{"compound": "BiRb2Sn", "space_group": "No. 57", "method": "r²SCAN+rVV10", "Sn-5s N(E_F) per eV per Sn atom": 0.046, "Sn-5p N(E_F) per eV per Sn atom": 0.42, "Bi-6s N(E_F) per eV per Bi atom": 0.007, "Bi-6p N(E_F) per eV per Bi atom": 0.15}
{"compound": "SrNi2Ge", "space_group": "P63/mmc", "method": "r²SCAN", "Sr-4d N(E_F) per eV per Sr atom": 0.30, "Ni-3d N(E_F) per eV per Ni atom": 0.59, "Ge-4s N(E_F) per eV per Ge atom": 0.022, "Ge-4p N(E_F) per eV per Ge atom": 0.40}
{"compound": "CrNi2Rh5", "space_group": "No. 139", "method": "r²SCAN", "Cr-3d N(E_F) per eV per Cr atom": 0.81, "Ni-3d N(E_F) per eV per Ni atom": 1.18, "Rh-4d N(E_F) per eV per Rh atom": 0.85}
{"compound": "Sc3ZrCo2", "space_group": "Pmc21", "method": "r²SCAN", "Sc-3d N(E_F) per eV per Sc atom": 0.78, "Zr-4d N(E_F) per eV per Zr atom": 0.91, "Co-3d N(E_F) per eV per Co atom": 0.55}
{"compound": "MnNa4Pu3Se8", "space_group": "No. 166", "method": "r²SCAN+rVV10", "Mn-3d N(E_F) per eV per Mn atom": 0.022, "Pu-6d N(E_F) per eV per Pu atom": 0.039, "Pu-5f N(E_F) per eV per Pu atom": 2.73, "Se-4p N(E_F) per eV per Se atom": 0.045}
{"compound": "ordered Hg0.8Cd0.2Te0.2Se0.8", "space_group": "No. 119", "method": "r²SCAN+rVV10", "Hg-5d N(E_F) per eV per Hg atom": 0.002, "Cd-4d N(E_F) per eV per Cd atom": 0.00, "Te-5s N(E_F) per eV per Te atom": 0.00, "Te-5p N(E_F) per eV per Te atom": 0.027, "Se-4p N(E_F) per eV per Se atom": 0.006}
{"compound": "Mn7O48P12Ti", "space_group": "No. 1", "method": "r²SCAN+U", "Mn-3d N(E_F) per eV per Mn atom": 0.085, "Ti-3d N(E_F) per eV per Ti atom": 0.024, "P-3p N(E_F) per eV per P atom": 0.003, "O-2p N(E_F) per eV per O atom": 0.36}
{"compound": "AuBaGe2SiSr", "space_group": "No. 69", "method": "r²SCAN", "Ba-5d N(E_F) per eV per Ba atom": 0.26, "Sr-4d N(E_F) per eV per Sr atom": 0.13, "Au-5d N(E_F) per eV per Au atom": 0.020, "Ge-4s N(E_F) per eV per Ge atom": 0.003, "Ge-4p N(E_F) per eV per Ge atom": 0.13, "Si-3p N(E_F) per eV per Si atom": 0.14}
{"compound": "AlSnZn", "space_group": "No. 129", "method": "r²SCAN", "Zn-3d N(E_F) per eV per Zn atom": 0.015, "Al-3p N(E_F) per eV per Al atom": 0.25, "Sn-5s N(E_F) per eV per Sn atom": 0.10, "Sn-5p N(E_F) per eV per Sn atom": 0.45}
{"compound": "Ca2CuGa3", "space_group": "No. 25", "method": "r²SCAN", "Ca-3d N(E_F) per eV per Ca atom": 0.34, "Cu-3d N(E_F) per eV per Cu atom": 0.10, "Ga-4s N(E_F) per eV per Ga atom": 0.021, "Ga-4p N(E_F) per eV per Ga atom": 0.47}
{"compound": "RhSr3Zn3", "space_group": "No. 12", "method": "r²SCAN", "Sr-4d N(E_F) per eV per Sr atom": 0.72, "Rh-4d N(E_F) per eV per Rh atom": 0.43, "Zn-3d N(E_F) per eV per Zn atom": 0.007}
{"compound": "In3Nb12Ta", "space_group": "No. 47", "method": "r²SCAN", "Ta-5d N(E_F) per eV per Ta atom": 0.60, "Nb-4d N(E_F) per eV per Nb atom": 1.19, "In-5s N(E_F) per eV per In atom": 0.026, "In-5p N(E_F) per eV per In atom": 0.29}